Computed values

According to DFT (LDA), neutral interstitial Te in monoclinic SnIn2CaTe4 [#10] (32 atoms per supercell, pure elements as reference) (remark: doubtful: it includes the strain energy of another functional's geometry) has a formation enthalpy of 0.81 eV. According to DFT-PBEsol, a neutral Hf vacancy in HfTaAl4 [F-43m] (48-atom cell, from the pure elements) has a formation enthalpy of 2.80 eV. According to DFT-HSE06, a neutral C interstitial in Zr3AlC [Cmcm] (30-atom cell, from the pure elements) (remark: doubtful: it includes the strain energy of another functional's geometry) has a formation enthalpy of -0.21 eV. According to DFT-r2SCAN, a neutral Li interstitial in Na2CaZn2O4 [C2/m] (27-atom cell, from the pure elements) has a formation enthalpy of 0.41 eV. At the DFT-HSE06 level, a neutral N vacancy (next to 3 Hf and 3 Sc) in rhombohedral HfSc4N4 [#166] (36 atoms per supercell, pure elements as reference) (remark: doubtful: it includes the strain energy of another functional's geometry) shows a formation enthalpy of 4.08 eV. According to DFT-r2SCAN, a neutral B vacancy in hexagonal Rh7B3 [#186] (B-rich) has a formation enthalpy of 1.58 eV. According to SOGGA, a neutral interstitial N atom in tetragonal Ga6ScLa [#123] (32 atoms per supercell, pure elements as reference) (remark: doubtful: it includes the strain energy of another functional's geometry) has a formation enthalpy of 0.05 eV. According to AM05, a neutral Sn vacancy (site 1 of 3) in trigonal Sn3Ge3Se5Te [#156] (36 atoms per supercell, pure elements as reference) (remark: doubtful: it includes the strain energy of another functional's geometry) has a formation enthalpy of 0.73 eV. At the PET-OMat-S (machine-learned potential) level, neutral interstitial Ga in rhombohedral Ga2Pt3Mg2 [#166] (28 atoms per supercell, pure elements as reference) shows a formation enthalpy of 0.87 eV. According to DFT-r2SCAN, a neutral O vacancy in tetragonal Ru2Sr3O7 (O-rich) has a formation enthalpy of 3.53 eV. According to DFT-r2SCAN, a neutral Mn vacancy in tetragonal AlGaMn [#131] (24 atoms per supercell, pure elements as reference) has a formation enthalpy of 1.50 eV. According to DFT-r2SCAN, a neutral Ge vacancy in CrSi2-type TaGe2 (Ge-rich) has a formation enthalpy of 0.86 eV. At the DFT-PBEsol level, a neutral Rb vacancy in tetragonal RbCsTe [#129] (24 atoms per supercell, pure elements as reference) shows a formation enthalpy of 2.66 eV. According to r2SCAN+rVV10, a neutral Al vacancy in monoclinic Al2Sr3As4 [#15] (Al-rich) has a formation enthalpy of 3.73 eV. According to DFT-PBEsol, a neutral interstitial O atom in trigonal GaNbF6 [#149] (24 atoms per supercell, pure elements as reference) has a formation enthalpy of -2.35 eV. At the DFT-r2SCAN level, a neutral C vacancy in rock-salt TiC [#225] (C-rich) shows a formation enthalpy of 0.71 eV.